Simulation summary

At the HSE06 level, the Sr<sub>Hf</sub>-Al<sub>Hf</sub> complex in monoclinic HfO<sub>2</sub> in P2<sub>1</sub>/c (remark: the host may rearrange around Al_Hf–Sr_Hf(0); the host may rearrange around Sr_Hf(0)) shows a complex binding energy for (Al<sub>Hf</sub>-Sr<sub>Hf</sub>)<sup>0</sup> formed from Al<sub>Hf</sub><sup>0</sup> + Sr<sub>Hf</sub><sup>0</sup> (positive = bound) of 1.59 eV.